DFT results

1. Co₂Cu in C2/m, #12: RPBE (remark: another spin order may be lower) net magnetic moment per formula unit 3.23 μB
2. CrNiIr in Imm2, #44: DFT (r2SCAN) total spin moment per formula unit 0.00 μB